Formula & Symmetry & Theory & Result \\
\hline
Hg2SeTe & P-4m2 & WC & unit cell volume 127.4 Å³; number of formula units Z 1 \\
tetragonal bismuth trioxide (Bi2O3) & P42 & r²SCAN & unit-cell volume 225.7 Å³; number of formula units Z 2 \\
chalcopyrite ZnSnAs2 & I-42d & HSE06 & unit-cell volume 408.2 Å³; number of atoms in the cell 16 \\
tetragonal W6PtCu & P4/mmm & PBEsol & volume of the conventional unit cell (Z = 1) 120.3 Å³ \\